According to r²SCAN+rVV10, cubic HfPdSn(110) with an orthorhombic Zn2SnO4(100) [spinel (110)] overlayer has an ideal work of separation of 2.75 J m⁻², a minimum interfacial distance of 1.92 Å and an interface dipole Δ of 0.51 eV.

According to r²SCAN+rVV10, Pm-3n W(100) on Pm-3n V3Sn(100) has an ideal work of separation of 6.71 J m⁻², a minimum interfacial distance of 2.48 Å and a junction contact potential of 1.43 eV.